| Crystal | Symmetry | Functional | Result |
|---|---|---|---|
| MnAlGe (manganese aluminum germanide) | Amm2, no. 38 | DFT (r2SCAN) | number of 3d electrons per manganese atom in filled states 6.0; occupied Mn 3d band center relative to the Fermi level -2.52 eV; number of 3p electrons per aluminum atom in filled states 2.1; occupied Al 3p band center relative to the Fermi level -4.32 eV; number of 4s electrons per germanium atom in filled states 1.4; occupied Ge 4s band center relative to the Fermi level -9.39 eV |
| AuPt₃Sr₂Zn₄ | P4̄m2, no. 115 | DFT (r2SCAN) | number of 5d electrons per platinum atom in filled states 9.5; occupied Pt 5d band center relative to the Fermi level -3.04 eV; number of 5d electrons per gold atom in filled states 9.8; occupied Au 5d band center relative to the Fermi level -4.93 eV; number of 3d electrons per zinc atom in filled states 10; occupied Zn 3d band center relative to the Fermi level -7.36 eV |
| Au₄Ge₃Sr₂Zn | P4̄m2, no. 115 | DFT (r2SCAN) | number of 4p electrons per germanium atom in filled states 3.4; occupied Ge 4p band center relative to the Fermi level -3.18 eV |
| Al₉Ir₂La | I4₁/amd, no. 141 | DFT (r2SCAN) | number of 5d electrons per lanthanum atom in filled states 2.4; occupied La 5d band center relative to the Fermi level -2.66 eV; number of 4f electrons per lanthanum atom in filled states 0.2; occupied La 4f band center relative to the Fermi level -1.52 eV; number of 5d electrons per iridium atom in filled states 8.2; occupied Ir 5d band center relative to the Fermi level -3.75 eV |
| Cs₂LaO₆Pu | Fm3̄m, no. 225 | r2SCAN+U | number of 6d electrons per plutonium atom in filled states 1.7; DOS-weighted average of E − E_VBM over occupied Pu 6d states -2.92 eV; number of 5f electrons per plutonium atom in filled states 4.7; DOS-weighted average of E − E_VBM over occupied Pu 5f states -1.74 eV; number of 2p electrons per oxygen atom in filled states 4.7; DOS-weighted average of E − E_VBM over occupied O 2p states -1.58 eV |
| BaBi₂Na₄ | R3̄m, no. 166 | r2SCAN+rVV10 | number of 5p electrons per barium atom in filled states 6.0; DOS-weighted average of E − E_VBM over occupied Ba 5p states -13.76 eV; number of 6s electrons per bismuth atom in filled states 1.8; DOS-weighted average of E − E_VBM over occupied Bi 6s states -9.65 eV; number of 6p electrons per bismuth atom in filled states 4.8; DOS-weighted average of E − E_VBM over occupied Bi 6p states -1.06 eV |
| Lu2MnS4 | Fd-3m | DFT (r2SCAN) | number of 5d electrons per lutetium atom in filled states 1.8; number of 4f electrons per lutetium atom in filled states 14; DOS-weighted average of E − E_VBM over occupied Lu 4f states -3.88 eV; number of 3d electrons per manganese atom in filled states 5.3; DOS-weighted average of E − E_VBM over occupied Mn 3d states -2.43 eV; number of 3p electrons per sulfur atom in filled states 4.8 |
| LaPaSe₄ | P4/mmm, no. 123 | r2SCAN+rVV10 | number of 4p electrons per selenium atom in filled states 4.4; DOS-weighted average of E − E_VBM over occupied Se 4p states -2.83 eV |
| AuMg₆Sn₂ | Immm, no. 71 | DFT (r2SCAN) | number of 5d electrons per gold atom in filled states 9.8; occupied Au 5d band center relative to the Fermi level -5.07 eV; number of 5s electrons per tin atom in filled states 1.8; occupied Sn 5s band center relative to the Fermi level -7.49 eV; number of 5p electrons per tin atom in filled states 4.4; occupied Sn 5p band center relative to the Fermi level -2.16 eV |
| Ba7SnBi2O2 | I4/mmm | r2SCAN+rVV10 | number of 5p electrons per barium atom in filled states 5.9; DOS-weighted average of E − E_VBM over occupied Ba 5p states -14.17 eV; number of 5s electrons per tin atom in filled states 1.7; DOS-weighted average of E − E_VBM over occupied Sn 5s states -6.37 eV; number of 5p electrons per tin atom in filled states 4.3; DOS-weighted average of E − E_VBM over occupied Sn 5p states -0.98 eV |
| BiLa₃N | P1̄, no. 2 | r2SCAN+rVV10 | number of 6p electrons per bismuth atom in filled states 3.6; occupied Bi 6p band center relative to the Fermi level -2.44 eV; number of 2p electrons per nitrogen atom in filled states 3.8; occupied N 2p band center relative to the Fermi level -3.35 eV |
| LaO₆PtRa₂ | Fm3̄m, no. 225 | DFT (r2SCAN) | number of 2p electrons per oxygen atom in filled states 5.0; occupied O 2p band center relative to the Fermi level -2.42 eV |
| AuHf₄Pt₃ | Pm, no. 6 | DFT (r2SCAN) | number of 5d electrons per hafnium atom in filled states 3.0; occupied Hf 5d band center relative to the Fermi level -2.91 eV; number of 5d electrons per platinum atom in filled states 8.8; occupied Pt 5d band center relative to the Fermi level -4.23 eV; number of 5d electrons per gold atom in filled states 9.4; occupied Au 5d band center relative to the Fermi level -5.88 eV |
| C6H6N2OS2 | P21 | r2SCAN+rVV10 | number of 2p electrons per carbon atom in filled states 2.8; DOS-weighted average of E − E_VBM over occupied C 2p states -4.96 eV; number of 1s electrons per hydrogen atom in filled states 0.6; DOS-weighted average of E − E_VBM over occupied H 1s states -6.37 eV; number of 2p electrons per oxygen atom in filled states 4.7; DOS-weighted average of E − E_VBM over occupied O 2p states -4.25 eV |
| Ba2Cu5Zn5 | Pmmm | DFT (r2SCAN) | number of 5p electrons per barium atom in filled states 6.0; occupied Ba 5p band center relative to the Fermi level -13.46 eV; number of 3d electrons per copper atom in filled states 9.8; occupied Cu 3d band center relative to the Fermi level -3.03 eV; number of 3d electrons per zinc atom in filled states 10; occupied Zn 3d band center relative to the Fermi level -7.46 eV |
| TeF₄ (tellurium(IV) fluoride) | P2₁2₁2₁, no. 19 | r2SCAN+rVV10 | number of 5s electrons per tellurium atom in filled states 1.6; DOS-weighted average of E − E_VBM over occupied Te 5s states -7.31 eV; number of 5p electrons per tellurium atom in filled states 1.5; DOS-weighted average of E − E_VBM over occupied Te 5p states -4.37 eV; number of 2p electrons per fluorine atom in filled states 5.6; DOS-weighted average of E − E_VBM over occupied F 2p states -2.89 eV |
| Ti3NbIn2 | P4/mmm | DFT (r2SCAN) | number of 5p electrons per indium atom in filled states 2.4; occupied In 5p band center relative to the Fermi level -2.77 eV |
| Ga₆ScZn | Cmmm, no. 65 | DFT (r2SCAN) | number of 4p electrons per gallium atom in filled states 2.1; occupied Ga 4p band center relative to the Fermi level -4.01 eV |
| K2ZnTe2 | Ibam | r2SCAN+rVV10 | number of 5p electrons per tellurium atom in filled states 5.2; DOS-weighted average of E − E_VBM over occupied Te 5p states -1.23 eV |
| Ga₂GeLaPt | I4mm, no. 107 | DFT (r2SCAN) | number of 4s electrons per gallium atom in filled states 1.1; occupied Ga 4s band center relative to the Fermi level -6.53 eV; number of 4p electrons per gallium atom in filled states 2.0; occupied Ga 4p band center relative to the Fermi level -3.59 eV; number of 4s electrons per germanium atom in filled states 1.3; occupied Ge 4s band center relative to the Fermi level -8.69 eV |
| La₂Mn₂NSi₂ | C2/m, no. 12 | DFT (r2SCAN) | number of 5d electrons per lanthanum atom in filled states 2.0; occupied La 5d band center relative to the Fermi level -2.67 eV; number of 4f electrons per lanthanum atom in filled states 0.2; occupied La 4f band center relative to the Fermi level -1.95 eV; number of 3d electrons per manganese atom in filled states 5.5; occupied Mn 3d band center relative to the Fermi level -2.99 eV |
| PdC₁₀N₂H₁₀I₂ | C2/m, no. 12 | r2SCAN+rVV10 | number of 2p electrons per carbon atom in filled states 2.9; DOS-weighted average of E − E_VBM over occupied C 2p states -5.74 eV; number of 5p electrons per iodine atom in filled states 5.4; DOS-weighted average of E − E_VBM over occupied I 5p states -1.11 eV |
| Cu₃F₁₂K₂Sr | R3̄m, no. 166 | DFT (r2SCAN) | number of 3p electrons per potassium atom in filled states 6.0; occupied K 3p band center relative to the Fermi level -11.53 eV; number of 3d electrons per copper atom in filled states 8.8; occupied Cu 3d band center relative to the Fermi level -3.84 eV; number of 2p electrons per fluorine atom in filled states 5.7; occupied F 2p band center relative to the Fermi level -3.60 eV |
| Eu3Ni4Ga4 | I-43m | DFT (r2SCAN) | number of 5d electrons per europium atom in filled states 1.8; occupied Eu 5d band center relative to the Fermi level -2.96 eV; number of 4f electrons per europium atom in filled states 6.8; occupied Eu 4f band center relative to the Fermi level -0.35 eV; number of 3d electrons per nickel atom in filled states 8.8; occupied Ni 3d band center relative to the Fermi level -1.97 eV |